| Compound | Symmetry | Functional | Result |
|---|---|---|---|
| rhombohedral Al₄PtRu₂ | R-3m | optB86b-vdW | cell volume V (hexagonal axes) 313.6 Å³; number of atoms in the cell 21 |
| WMo | P21/m | GGA-PBEsol | cell volume V 62.05 Å³; number of atoms in the cell 4; volume per atom 15.51 Å³ |
| cubic AlZr₇N₂ | Fm-3m | HSE | cell volume V (40 atoms) 730.2 Å³ |
| kappa-phase CoMo₄Hf₉ | - | r²SCAN | cell volume V (Z = 2) 545.2 Å³ |
| orthorhombic In₄AlGaP₂Bi₄ | C222 | SevenNet-l3i5 (machine-learned potential) | cell volume V 799.3 Å³; number of formula units Z 2; volume per atom 33.30 Å³ |
| orthorhombic TlO₄Cl | - | r²SCAN | cell volume V (Z = 4) 400.4 Å³; volume per atom 16.68 Å³ |
| monoclinic Ca₃PBrI₂ | Pm | MACE-MPA-0+D3(BJ) (machine-learned potential) | cell volume V (7 atoms) 260.2 Å³ |
| tetragonal ScHf₃P₂ | P-4m2 | GAM | cell volume V (Z = 1) 102.1 Å³ |